{"formula": "ZrIn2BaSe6", "sg": "P2_1/c, #14", "xc": "r2SCAN", "cell volume V [Å³]": 2270, "number of formula units Z": 8}
{"formula": "Al2Ga3As4Sb", "sg": "Cm, #8", "xc": "HSE06", "cell volume V [Å³]": 481.9, "number of formula units Z": 2, "volume per atom [Å³]": 24.10}
{"formula": "CdPdYGe2", "sg": "I-4m2, #119", "xc": "r2SCAN", "cell volume V [Å³]": 194.4, "number of formula units Z": 2}
{"formula": "Al3Zn2Ca2", "sg": "C2/m, #12", "xc": "r2SCAN", "cell volume V [Å³]": 288.4, "number of formula units Z": 2, "volume per atom [Å³]": 20.60}
{"formula": "Nb9AuIn", "sg": "I4mm", "xc": "r2SCAN", "cell volume V [Å³]": 401.7, "number of formula units Z": 2}
{"formula": "TiCdCu2Se2Te2", "sg": "Fmm2, #42", "xc": "r2SCAN", "cell volume V (Z = 4) [Å³]": 832.3}
{"formula": "eitelite Na2MgC2O6", "xc": "r²SCAN+rVV10", "cell volume V (hexagonal axes, Z = 3) [Å³]": 336.9}
{"formula": "Au3Y2La2", "sg": "I2_13, #199", "xc": "r2SCAN", "cell volume V (Z = 4) [Å³]": 757.4}